formula, space group, case, functional, remark, result
wurtzite AlN, P63mc, Ca on Al's site next to a vacancy of Al, HSE, Ca_Al–v_Al(+2) can rearrange into a lower defect; the host may rearrange around Ca_Al–v_Al(+2); Ca_Al–v_Al can rearrange into a lower defect, total magnetization for charge state q = +2 2 Bohr magnetons
zinc-blende SiGe, F-43m, "B on Ge's site next to B on Ge's site, an ordered alloy", HSE, -, total magnetization for charge state q = -2 0 Bohr magnetons
alpha-quartz silica, P3₂21, nitrogen replacing oxygen paired with magnesium replacing silicon, HSE, Mg_Si–N_O can rearrange into a lower defect, total magnetization for charge state q = +2 1 Bohr magnetons; total magnetization for charge state q = +1 2 Bohr magnetons; total magnetization for charge state q = 0 1 Bohr magnetons; total magnetization for charge state q = -1 2 Bohr magnetons; total magnetization for charge state q = -2 1 Bohr magnetons
bixbyite indium(III) oxide, -, interstitial fluorine paired with interstitial fluorine, HSE, F_i–F_i can rearrange into a lower defect, total magnetization for charge state q = -1 1 Bohr magnetons; total magnetization for charge state q = -2 0 Bohr magnetons
Si2N2O, Cmc21, B on Si's site next to P on Si's site, HSE, some electrons of B_Si–P_Si(-4) may be the host's own; B_Si–P_Si(-4) may not be converged; the host may rearrange around B_Si–P_Si(-4), total magnetization for charge state q = -4 0 Bohr magnetons
diamond cubic Si, Fd-3m, Ag on Si's site next to interstitial H, HSE, -, total magnetization for charge state q = +1 1 Bohr magnetons; total magnetization for charge state q = -1 1 Bohr magnetons
InGaZnO₄ (IGZO), P2/m, "missing oxygen atom paired with nitrogen replacing oxygen, alloy with ordered site occupancy", HSE, the host may rearrange around N_O–v_O(+4); N_O–v_O(+4) may not be converged, total magnetization for charge state q = +4 1 Bohr magnetons
Ge (germanium), -, interstitial fluorine paired with a substitutional tin impurity, HSE, -, total magnetization for charge state q = +1 0 Bohr magnetons; total magnetization for charge state q = -1 0 Bohr magnetons
hafnon (hafnium silicate), -, missing silicon atom, HSE, v_Si(+2) can rearrange into a lower defect; the host may rearrange around v_Si(+2); v_Si can rearrange into a lower defect, total magnetization for charge state q = +2 4 Bohr magnetons
monoclinic zirconium dioxide, P2₁/c, strontium replacing zirconium paired with strontium replacing zirconium, HSE, the host may rearrange around Sr_Zr–Sr_Zr(-2), total magnetization for charge state q = -2 0 Bohr magnetons
cubic diamond (carbon), -, substitutional silicon impurity paired with a substitutional beryllium impurity, HSE, -, total magnetization for charge state q = 0 0 Bohr magnetons; total magnetization for charge state q = -1 1 Bohr magnetons; total magnetization for charge state q = -2 0 Bohr magnetons
sapphire (aluminum oxide), -, missing aluminum atom paired with nitrogen replacing oxygen, HSE, N_O–v_Al(+2) can rearrange into a lower defect; N_O–v_Al can rearrange into a lower defect, total magnetization for charge state q = +2 0 Bohr magnetons
ZnO (zinc oxide), -, nitrogen replacing oxygen paired with gallium replacing zinc, HSE, -, total magnetization for charge state q = +1 1 Bohr magnetons; total magnetization for charge state q = 0 0 Bohr magnetons
GaN (gallium nitride), -, silicon replacing gallium paired with beryllium replacing gallium, HSE, -, total magnetization for charge state q = 0 0 Bohr magnetons
cassiterite (tin dioxide), -, missing tin atom paired with fluorine replacing oxygen, HSE, F_O–v_Sn can rearrange into a lower defect, total magnetization for charge state q = -2 1 Bohr magnetons; total magnetization for charge state q = -3 0 Bohr magnetons
2H-MoS2, P63/mmc, W on Mo's site next to a vacancy of Mo, HSE, W_Mo–v_Mo(-3) may not be converged, total magnetization for charge state q = -3 1 Bohr magnetons
monoclinic gallium(III) oxide, -, sulfur replacing oxygen paired with indium replacing gallium, HSE, In_Ga–S_O(+4) may not be converged, total magnetization for charge state q = +4 0 Bohr magnetons
cubic Y2O3, Ia-3, interstitial H next to interstitial H, HSE, -, total magnetization for charge state q = +2 0 Bohr magnetons; total magnetization for charge state q = 0 0 Bohr magnetons; total magnetization for charge state q = -2 0 Bohr magnetons
ceria (cerium dioxide), -, scandium replacing cerium, HSE, -, total magnetization for charge state q = -1 0 Bohr magnetons
cubic boron arsenide, -, missing arsenic atom, HSE, v_As(+1) can rearrange into a lower defect, total magnetization for charge state q = +1 0 Bohr magnetons
argutite (germania), -, missing oxygen atom paired with gallium replacing germanium, HSE, -, total magnetization for charge state q = +1 0 Bohr magnetons; total magnetization for charge state q = -1 0 Bohr magnetons
InP (indium phosphide), -, cadmium replacing indium paired with cadmium replacing indium, HSE, the host may rearrange around Cd_In–Cd_In(+1), total magnetization for charge state q = +1 1 Bohr magnetons
zinc-blende GaP, F-43m, S on P's site next to S on P's site, HSE, -, total magnetization for charge state q = +2 0 Bohr magnetons
bixbyite scandia, -, interstitial hydrogen paired with nitrogen replacing oxygen, HSE, -, total magnetization for charge state q = +3 1 Bohr magnetons; total magnetization for charge state q = 0 0 Bohr magnetons; total magnetization for charge state q = -2 0 Bohr magnetons